compound & space group & theory & remark & result \\
\hline
cubic NbCo4Ag & #216 & rMS-RPBEl & doubtful & unit cell volume 304.5 Å³; number of formula units Z 4 \\
orthorhombic K2TeS3 & #62 & r²SCAN+rVV10 & - & volume of the conventional unit cell 677.0 Å³; number of atoms in the cell 24 \\
Ca3GeO & Imma & vdW-DF3-opt1 & - & conventional cell volume (20 atoms) 406.5 Å³ \\
ThScRh8B8 & P-4m2 & DFT (r2SCAN) & - & cell volume 209.9 Å³; number of formula units Z 1 \\
orthorhombic KLiCu2Br4 & #23 & hybrid DFT (HSE06) & - & cell volume V (16 atoms) 469.8 Å³ \\
cubic Co3RuAl4 & #229 & DFT-PBEsol & - & unit cell volume (Z = 2) 188.8 Å³ \\
rhombohedral Pb3Sn2S2Se3 & #160 & rev-vdW-DF2 & - & unit-cell volume (hexagonal axes, Z = 3) 851.2 Å³; volume per atom 28.37 Å³ \\
orthorhombic InBSb2 & #21 & DFT-PBEsol & - & unit-cell volume 174.5 Å³; number of formula units Z 2 \\
tetragonal Pt2GaO6 & #136 & DFT (r2SCAN) & - & conventional cell volume (Z = 2) 189.4 Å³ \\
chalcopyrite MgSnAs2 & #122 & revPBE & - & conventional cell volume 478.6 Å³; number of atoms in the cell 16 \\
tetragonal CuAl2PTe2 & #119 & PET-MAD-S 1.6+D3(BJ) (machine-learned potential) & - & cell volume V (12 atoms) 293.8 Å³; volume per atom 24.49 Å³ \\
NbCo2Ni & P4/mmm & WC & - & cell volume V (4 atoms) 47.03 Å³ \\
tetragonal CGeSi14 & #115 & PET-OMat-S (machine-learned potential) & - & unit cell volume (Z = 1) 304.4 Å³; volume per atom 19.02 Å³ \\
AlSiTe3 & P-31m & optB86b-vdW & - & unit cell volume 290.7 Å³; number of formula units Z 2 \\
monoclinic Hf2NbSnS8 & #10 & r²SCAN+D3(BJ) & - & unit cell volume (12 atoms) 261.8 Å³ \\
monoclinic InGaAl2N3As & #6 & PET-MAD-S 1.6 (machine-learned potential) & - & volume of the unit cell (8 atoms) 113.4 Å³; volume per atom 14.18 Å³ \\
tetragonal Pd3PtCd2 & #123 & DFT (r2SCAN) & - & unit-cell volume 97.29 Å³; number of atoms in the cell 6; volume per atom 16.21 Å³ \\
monoclinic HfPtS4 & #10 & optB88-vdW & - & unit cell volume (6 atoms) 124.8 Å³; volume per atom 20.80 Å³ \\
tetragonal CaScSb & #139 & DFT (r2SCAN) & - & unit cell volume 332.5 Å³; number of atoms in the cell 12; volume per atom 27.71 Å³ \\
tetragonal BaMnSi & #129 & DFT (r2SCAN) & - & unit cell volume (Z = 2) 157.3 Å³; volume per atom 26.21 Å³ \\
tetragonal Nb3Ga2 & #127 & HSE03 & - & cell volume V (10 atoms) 166.6 Å³ \\
SrCa2LaRh & P4/mmm & DFT (LDA) & - & conventional cell volume 169.1 Å³; number of atoms in the cell 5 \\
cubic SiSe2 & #205 & DFT (LDA) & - & volume of the unit cell 225.3 Å³; number of atoms in the cell 12 \\
tetragonal Li2InGaS4 & #82 & hybrid DFT (HSE06) & - & unit-cell volume 342.5 Å³; number of atoms in the cell 16; volume per atom 21.41 Å³ \\